DFT results

OZn, Sn diffusing interstitially, q = +2 / r2SCAN / E_mig within the (0 0 1) plane 1.01 eV / upper limit on E_mig for 3D diffusion 1.39 eV
ordered Sr₀.₂₅Ca₀.₇₅HfO₃ (Pm), antisite Ca on the Sr sublattice, at the allowed chemical potentials that minimize its formation energy / r²SCAN with HSE06 band edges / defect formation energy of the 0 charge state for E_F at the valence band edge -0.05 eV
InAl3N3As (Pm) / TM (remark: doubtful: it includes the strain energy of another functional's geometry) / formation energy per atom -0.66 eV atom⁻¹
LaSn₄ (Imma) / r2SCAN (remark: metallic, and in good metals electrons carry most of the heat) / K/μ 2.65 / speed of longitudinal sound waves 3.37 km/s / speed of sound (transverse waves) 1.69 km/s / average elastic wave velocity v_m 1.90 km/s / Debye temperature 186 K / theoretical minimum κ_L 0.41 W/mK
(1 0 0) Cl₃Rb surface (P-1), 22.0 Å thick film / PET-OMat-S (machine-learned potential) / γ_surf 0.05 J/m^2
S₄SeTl₂ (C2/m) / HSE06 / calculated band gap 0.97 eV
AuPS4 (P-1), (01-1) surface, ending in S over S and S / r²SCAN+rVV10 / S surface-atom displacement along the outward normal, referenced to the slab center 0.01 Å
Ni₁₅PdZn₄ (P4/mmm) / r2SCAN / site-resolved magnetic moment (Pd) 0.23 Bohr magnetons
C₁₆H₂₂N₂O₂₀P₄Zn₃ (P-1) / r²SCAN+rVV10 / average N Bader charge -1.36 e / average H Bader charge 0.35 e / average Zn Bader charge 1.43 e / average C Bader charge 0.27 e / average P Bader charge 3.61 e / average O Bader charge -1.39 e
LaPtZn₃ (Cmcm) / r2SCAN / nearest-neighbour bond length d(Pt–Zn) 2.50 Å / closest Zn–Zn contact distance 2.55 Å / nearest-neighbour bond length d(La–Pt) 3.02 Å
CaCu₅In (R-3m) / r2SCAN / reflectivity (450 nm) 56 % / reflectivity (550 nm) 65 % / reflectivity (633 nm) 74 % / reflectivity (650 nm) 75 %
HfNiSi (Pnma) / r2SCAN / average vacancy-set energy 2.50 eV
BaO₈Si₂U (Cmcm), neutral O vacancy (site 3 of 5), relative to the pure elements, supercell of 24 atoms / SevenNet-l3i5 (machine-learned potential) / E_form 3.62 eV
(C2H6)(CH4)(HCl)2(PCl2F) (P1), (01-1) surface / r²SCAN+rVV10 / γ_surf 0.07 J/m^2
CdPPt₅ (P4/mmm), using the MgPt₅P cell parameters / HSE06 (remark: without LO-TO splitting) / highest phonon wavenumber at q = 0 (without LO–TO splitting) 352 cm-1
Ru₂Ta₃ (P4/mmm) / r2SCAN / elastic stiffness C11 293 GPa / elastic stiffness C12 270 GPa / elastic stiffness C13 195 GPa / elastic stiffness C33 356 GPa / elastic stiffness C44 89.9 GPa / elastic stiffness C66 86.0 GPa
ordered Hg₀.₅Cd₀.₅Se (Pmn2₁), hole transport / r²SCAN with spin–orbit coupling (remark: The undoped crystal's own electrons and holes change the coefficient by 10 μV/K or more up to 10¹⁸ per cm³ at 300 K, up to 10¹⁹ at 600 K and up to 10²⁰ at 900 K, and the second set's often at heavier doping and lower temperature too. Those values, of which some even have their sign reversed, hang on the gap, and on giving electrons and holes the same relaxation time. r2SCAN usually makes a gap too narrow. HSE06 gives these bands a gap of 0.56 eV) / maximum S²σ/τ at 300 K 5.4 ×10¹⁰ W/(m K² s) / maximum S²σ/τ at 600 K 19 ×10¹⁰ W/(m K² s) / maximum S²σ/τ at 900 K 35 ×10¹⁰ W/(m K² s)
Bi₅O₁₂Os₂ (C2/m) / r2SCAN / G-modulus 42 GPa / Young's modulus E 110 GPa
CoF₆Lu (R-3) / TM / net magnetic moment μ 0.50 μB per atom
(10-14) O₃TiV surface (R-3) / r2SCAN / γ_surf 1.45 J/m^2
(0 1 0) HT-GePtTi surface, 7.7 Å thick film / r2SCAN / γ_surf 2.04 J/m^2
W3Se2S4 (P3m1), electrons / HSE06 with spin–orbit coupling / Seebeck coefficient (1e+18 cm⁻³ doping, 300 K) -516 uV/K / Seebeck coefficient (1e+19 cm⁻³ doping, 300 K) -318 uV/K / Seebeck coefficient (1e+20 cm⁻³ doping, 300 K) -127 uV/K / Seebeck coefficient (1e+21 cm⁻³ doping, 300 K) -43 uV/K
Au₅Sr (P6/mmm) / r2SCAN / √⟨u²⟩ per Cartesian component for Sr at 0 K 0.050 Å / √⟨u²⟩ per Cartesian component for Au at 0 K 0.036 Å
Gd2Au2Sn (P4/mbm), (100) surface, 3.9 Å film / r2SCAN / calculated band gap 0.00 eV
OSn (Pca2₁) / r²SCAN+rVV10 shifted to the HSE06 gap / refractive index in the long-wavelength limit 2.45 / optical permittivity ε_opt 6.01 / RI at 589 nm 2.67 / long-wavelength birefringence 0.064 / birefringence Δn at 589 nm 0.085 / optical absorption edge at 1 μm⁻¹ (direct transitions only) 2.77 eV [measured: OSn (P4/nmm): refractive index = 2.78 (at 589 nm)]
CuFe5(PO4)6 (R3) / r²SCAN+U / effective mass of conduction electrons within the a–b plane 10 mₑ / electron effective mass m_e* along the c direction 25 mₑ
Au₂Mg₃Y₂ (C2/m) / r2SCAN / average Y Bader charge 1.58 e / average Mg Bader charge 1.16 e / average Au Bader charge -3.22 e
Au₃NbPd₄ (I4/mmm) / PBEsol / formation energy per atom -0.26 eV atom⁻¹
C₁₄H₁₀Cl₄Fe₂N₈ (P2₁/c) / r²SCAN+rVV10 / average Fe Bader charge 1.39 e / average C Bader charge 0.46 e / average N Bader charge -1.03 e / average H Bader charge 0.19 e / average Cl Bader charge -0.70 e
CuZnInSe3 (Cm) / r2SCAN / mean atomic volume 24.0 Å³/atom
Al₂NP (Pmc2₁) / PET-OMat-S (machine-learned potential) / softest optical mode frequency at q = 0 (negative if unstable) 130.0 cm-1 / orientation-averaged phonon thermal conductivity at 300 K 47.25 W/mK / mean κ_lat of the monoisotopic crystal at T = 300 K 47.26 W/mK
(0 1 0) In₂O₈SnTe surface (Cmmm), 7.0 Å thick film / HSE12s+SOC / calculated minimum direct energy gap 3.478 eV